Calculated properties

Within PBEsol, MgGa<sub>2</sub>ZrN<sub>4</sub> (R3m, No. 160) is found to have a max. longitudinal piezoelectric e coefficient of 1.99 C/m2, a maximum longitudinal piezoelectric charge constant of 10.2 pC/N, a maximum piezoelectric voltage constant g<sub>33</sub> over all directions of 43.5 mV m/N, an orientation-optimized shear piezoelectric coefficient of 20.5 pC/N, a piezoelectric d coefficient for hydrostatic loading of 0.1 pC/N and a largest squared coupling factor for thickness-extensional (TE) vibration of a plate of 4.9 %.